Calculations on MgIn2Se4 in No. 227 with AK13 yield an average ε_∞ of 5.832, a n_avg (long-wavelength limit, mean over directions) of 2.415 and a birefringence Δn (n_e − n_o) of 0.000.
Calculations on Ba4H4AtCl3 in No. 107 with DFT-PBEsol yield an average ε_∞ of 4.123, a n_avg (long-wavelength limit, mean over directions) of 2.030 and a birefringence Δn (n_e − n_o) of -0.021.
With DFT-PBEsol, we obtain for PbZn3Se2Te2 in No. 38 (remark: doubtful) an average ε_∞ of 10.81 and a n_avg (long-wavelength limit, mean over directions) of 3.288.
Calculations on BeHgS2 in No. 115 with DFT-PBEsol (remark: doubtful) yield an average ε_∞ of 7.743 and a n_avg (long-wavelength limit, mean over directions) of 2.783.